{"formula": "tetragonal Cs₂O₁₃V₅", "sg": "I4mm", "xc": "r2SCAN+U", "vib. entropy (50 K) [J/(mol K)]": 82, "vib. entropy (100 K) [J/(mol K)]": 188, "vib. entropy (200 K) [J/(mol K)]": 364, "vib. entropy (298 K) [J/(mol K)]": 500, "vib. entropy (600 K) [J/(mol K)]": 790, "vib. entropy (1000 K) [J/(mol K)]": 1028}
{"formula": "tetragonal B₂CuMn₂Rh₅", "sg": "P4/mbm", "xc": "DFT-r2SCAN", "energy above the convex hull [meV/atom]": 0.0, "energy of cohesion [eV atom⁻¹]": 5.42, "DOS at the Fermi level [per eV per atom]": 0.41, "bare Sommerfeld coefficient [mJ/(mol K²)]": 9.6, "ρ [g/cm3]": 9.57}